Computed values

According to r²SCANh, orthorhombic Rb2CdO2 (Ibam) has a cell volume of 422.4 Å³ and a number of atoms in the cell of 20. According to SevenNet-l3i5 (machine-learned potential), Nb8Tl (Fmmm) has a conventional cell volume (Z = 4) of 678.4 Å³ and a volume per atom of 18.85 Å³. According to r²SCAN+rVV10, 1T-VCl2 has a unit cell volume of 63.27 Å³, a number of formula units Z of 1 and a volume per atom of 21.09 Å³. At the PBE level, CrB-type CaSi shows a cell volume (8 atoms) of 190.4 Å³ and a volume per atom of 23.80 Å³. At the rev-vdW-DF2 level, monoclinic As2Te3 (C2) shows a unit cell volume (20 atoms) of 598.2 Å³. According to PET-OMat-S (machine-learned potential), trigonal In3As2Sb (P3m1) has a unit-cell volume of 191.6 Å³ and a number of atoms in the cell of 6. At the r2SCAN level, Ni3Sb (P63/mmc) shows a unit cell volume (Z = 2) of 100.5 Å³. At the r2SCAN level, stannite-type Cu2CdGeTe4 shows a volume of the conventional unit cell of 458.4 Å³ and a number of formula units Z of 2. According to PET-MAD-S 1.6 (machine-learned potential), CaTlBi (F-43m) has a conventional cell volume (Z = 4) of 418.7 Å³. According to r²SCAN+rVV10, monoclinic GaGeCO6 (P2_1/c) has a cell volume V of 939.6 Å³, a number of formula units Z of 8 and a volume per atom of 13.05 Å³. According to r2SCAN, ScSi3N5 (P21/m) has a unit cell volume of 204.7 Å³ and a number of atoms in the cell of 18. At the r2SCAN level, orthorhombic K2PdF3Cl (Amm2) shows a volume of the unit cell of 275.2 Å³ and a number of atoms in the cell of 14. At the r2SCAN level, tetragonal ZrFePd2 (I4/mmm) shows a cell volume V of 126.1 Å³, a number of formula units Z of 2 and a volume per atom of 15.77 Å³. According to LDA, hemimorphite (Zn4Si2O7(OH)2·H2O) has a unit cell volume of 438.4 Å³ and a number of formula units Z of 2. According to r²SCAN+rVV10, trigonal Ti4Sb2Se3S8 (P3) has a cell volume of 411.1 Å³ and a number of atoms in the cell of 17. According to PET-MAD-S 1.6 (machine-learned potential), trigonal Hf3Mo3C2N4 (P-3m1) has a unit cell volume (12 atoms) of 136.8 Å³.